Task: estimate the r2SCAN result for Ca6Zn2N [Fm-3m].
Answer: reflectivity at 450 nm 43 %, reflectivity at 550 nm 45 %, reflectivity at 633 nm 47 % and reflectivity at 650 nm 47 %